Calculated properties

compound; symmetry; method; L*; a* value; colour coordinate b*; CIELAB chroma
La2Pd3Zn; Fmmm; r2SCAN meta-GGA; 74; 2; -1; 2